Calculated properties

When Zn₃CdMgSSe₄ (space group Cm) is calculated with CAM-B3LYP, the compression modulus is 61 GPa.